According to HSE06, the (100) surface of YCoSn [Pnma, orthorhombic] (3.6 Å thick film) has a calculated smallest direct gap of 0.669 eV.